Simulation summary

Ge2S2Sr (space group P-3m1, trigonal) by r2SCAN+rVV10 => unit cell volume (Z = 1) 131.1 Å³, volume per atom 26.21 Å³
Al6RuSi2 (space group P-62m, hexagonal) by PET-OMat-S (machine-learned potential) => unit cell volume 143.9 Å³, number of formula units Z 1, volume per atom 15.99 Å³
CrB-type ScSi (space group Cmcm) by PBEsol => unit cell volume 141.1 Å³, number of atoms in the cell 8, volume per atom 17.64 Å³
Cu2SSb2SeTe2 (space group P2/m, monoclinic) by MACE-MPA-0+D3(BJ) (machine-learned potential) => unit cell volume 388.1 Å³, number of formula units Z 2, volume per atom 24.25 Å³
CdCl2 (space group R-3m) by LDA => unit cell volume (hexagonal axes, 9 atoms) 210.9 Å³
HfO6PbRuSn (space group F-43m, cubic) by PBEsol => unit cell volume 513.4 Å³, number of formula units Z 4
GaLiS4Zn2 (space group Pmn2_1, orthorhombic) by r2SCAN+rVV10 => unit cell volume 312.0 Å³, number of formula units Z 2
Br6Rb2Zr (space group Fm-3m, cubic) by r2SCAN => unit cell volume (36 atoms) 1250 Å³, volume per atom 34.73 Å³